formula & symmetry & case & method & result \\
\hline
AuBa2Li6 & P4mm & compare: mixture & RPBE & volume in RPBE 30.79 Å³ per atom; formation energy in RPBE -0.152 eV per atom \\
UMgRa2O6 & Fm-3m & - & r2SCAN & formation energy -3.24 eV/atom \\
Al2Ga2Li & I4/mmm & - & phonons alone in PBEsol, at 300 K & mean free path of electrons at 300 K 16.3 nm \\
NaPaO3 & Pnma & - & HSE06 & calculated band gap 5.10 eV \\